Computed values

compound  space group  method  R(450 nm) [%]  R(550 nm) [%]  R(633 nm) [%]  R(650 nm) [%]
Sr1 Y3 Zn4  P4/mmm  r²SCAN  50  51  51  51
O1 Zr4  R-3  r²SCAN  52  56  57  57
Zr2Pt3Si4  Cmce  r²SCAN  46  49  53  53
Ca1 Sb6 Y5  C2/m  r2SCAN+rVV10  34  32  34  34